intermetallic Fe₂Pt in #141, interstitial Zn (Znᵢ) by DFT (r2SCAN) (remark: with the framework broken) => single-atom zinc binding energy in the host -2.23 eV